Simulation summary

Formula & Space group & Theory & Unit-cell volume [Å³] & Number of atoms in the cell \\
\hline
Cs$_6$H$_2$Br$_3$Cl & C2/m, no. 12 & r2SCAN+rVV10 & 982.3 & 24 \\